Simulation summary

Within vdW-DF-C09, tetragonal Hf2InGe (hafnium indium germanide) (space group P4/mmm) is found to have a density of states N(E) averaged over approximately E_F ± 0.2 eV of 0.376 states/eV per atom and a mean magnitude of the group velocity on the Fermi surface of 5.752 10⁵ m/s. Within DFT-r2SCAN, orthorhombic Ti4MoSi3 (titanium molybdenum silicide) (space group Cmmm) is found to have a density of states N(E) averaged over approximately E_F ± 0.2 eV of 0.825 states/eV per atom. Within SCAN, tetragonal ZrVSi (zirconium vanadium silicide) (space group P4/nmm) is found to have a density of states N(E) averaged over approximately E_F ± 0.2 eV of 0.466 states/eV per atom. monoclinic WSeTe (space group C2/m) was studied in rVV10, where its density of states N(E) averaged over approximately E_F ± 0.2 eV equals 0.266 states/eV per atom. PdPt2Pb2 (space group R-3m) was studied in DFT-r2SCAN, where its density of states N(E) averaged over approximately E_F ± 0.2 eV equals 0.526 states/eV per atom. Within SOGGA, monoclinic Zr5Te (zirconium telluride) (space group C2/m) (remark: doubtful: it relaxed to a cell whose proportions differ from the given one's by over 8%) is found to have a density of states N(E) averaged over approximately E_F ± 0.2 eV of 1.128 states/eV per atom. Within DFT (LDA), trigonal Ta2N (tantalum nitride) (space group P-31m) is found to have a density of states N(E) averaged over approximately E_F ± 0.2 eV of 0.358 states/eV per atom. Within optB88-vdW, the (001) face of orthorhombic BaSrGe3 (barium strontium germanide) (space group Cmcm) (10.5 Å thin film) is found to have a density of states N(E) averaged over approximately E_F ± 0.2 eV of 0.406 states/eV per atom. Within WC, tetragonal Nb5MoPt4 intermetallic (space group P4/mmm) is found to have a density of states N(E) averaged over approximately E_F ± 0.2 eV of 1.029 states/eV per atom. Within r²SCAN+SOC, tetragonal ZrTiCu2Si4 (zirconium titanium copper silicide) (space group P4mm) is found to have a density of states N(E) averaged over approximately E_F ± 0.2 eV of 0.423 states/eV per atom. Within OFR2, rhombohedral Ni2Cu4Al intermetallic (space group R3m) is found to have a density of states N(E) averaged over approximately E_F ± 0.2 eV of 0.636 states/eV per atom and a maximum spin magnetic moment on a single atom of 0.318 μB. trigonal ordered PbGe0.5Si0.5 (space group P3m1) (lattice fixed to that of Sn2GeSi) was studied in OFR2, where its density of states N(E) averaged over approximately E_F ± 0.2 eV equals 0.285 states/eV per atom. rhombohedral Sc2AgC (scandium silver carbide) (space group R-3m) was studied in mBEEF, where its density of states N(E) averaged over approximately E_F ± 0.2 eV equals 0.868 states/eV per atom and its mean magnitude of the group velocity on the Fermi surface equals 2.956 10⁵ m/s. Within DFT-HSE06, orthorhombic ZnAg3 intermetallic (space group Pmmm) (lattice fixed to that of MgAg3) is found to have a density of states N(E) averaged over approximately E_F ± 0.2 eV of 0.252 states/eV per atom and a mean magnitude of the group velocity on the Fermi surface of 12.40 10⁵ m/s. tetragonal V2NbMo intermetallic (space group P4/mmm) was studied in DFT (LDA), where its density of states N(E) averaged over approximately E_F ± 0.2 eV equals 1.311 states/eV per atom and its mean magnitude of the group velocity on the Fermi surface equals 3.997 10⁵ m/s. Hg2PoTe (space group P4/mmm) was studied in DFT-PBEsol, where its density of states N(E) averaged over approximately E_F ± 0.2 eV equals 0.579 states/eV per atom and its mean magnitude of the group velocity on the Fermi surface equals 8.322 10⁵ m/s. tetragonal Sr2FeTaO6 (strontium iron tantalum oxide) (space group P4/mmm) was studied in v2-sregTM, where its density of states N(E) averaged over approximately E_F ± 0.2 eV equals 0.241 states/eV per atom, its spin polarisation near the Fermi level equals -51.88 % and its maximum spin magnetic moment on a single atom equals 3.536 μB. Within DFT-HSE06, monoclinic Sr2WTiO6 (strontium tungsten titanium oxide) (space group C2/m) (under uniaxial strain of -2.4% in the [100] direction, other dimensions fixed) is found to have a density of states N(E) averaged over approximately E_F ± 0.2 eV of 0.235 states/eV per atom, a strain energy per atom of 7.385 meV atom⁻¹ and a uniaxial stress (tension positive) of -8.373 GPa. Within DFT-PBEsol, white tin (Sn) is found to have a density of states N(E) averaged over approximately E_F ± 0.2 eV of 0.462 states/eV per atom and a mean magnitude of the group velocity on the Fermi surface of 12.90 10⁵ m/s. Within DFT-PBEsol, hexagonal Pt5Si (platinum silicide) (space group P-62m) is found to have a density of states N(E) averaged over approximately E_F ± 0.2 eV of 0.904 states/eV per atom. Within DFT-r2SCAN, Sc4ZrHg (space group P4/mmm) is found to have a density of states N(E) averaged over approximately E_F ± 0.2 eV of 1.373 states/eV per atom. Within r²SCAN+SOC, orthorhombic RuPt intermetallic (space group Pmmn) is found to have a density of states N(E) averaged over approximately E_F ± 0.2 eV of 0.970 states/eV per atom and a mean magnitude of the group velocity on the Fermi surface of 4.327 10⁵ m/s. YRe2Ga2C (space group P4/mmm) was studied in r²SCAN+rVV10, where its density of states N(E) averaged over approximately E_F ± 0.2 eV equals 0.418 states/eV per atom. Within DFT-r2SCAN, the (100) face of tetragonal Au4Cu4In intermetallic (space group I4/m) (16.1 Å thin film) (remark: doubtful) is found to have a density of states N(E) averaged over approximately E_F ± 0.2 eV of 0.323 states/eV per atom.